Computed values

With DD-RSH-CAM, we obtain for In3GaAlP5 (space group Cm) (under 4 GPa) a calculated band gap of 2.1 eV.
Calculations on CsMg(NH)(NH2) (space group Pnma) with r2SCAN meta-GGA yield an electron effective mass for density of states calculations of 0.38 m_e, an effective conduction band density of states (300 K) of 6e+18 cm⁻³, a spacing of the two lowest CBs of 0.93 eV, an effective mass of a hole (m*h) of 2.1 m_e, a valence-band density-of-states effective mass of 6.3 m_e and an effective valence band density of states (300 K) of 4e+20 cm⁻³.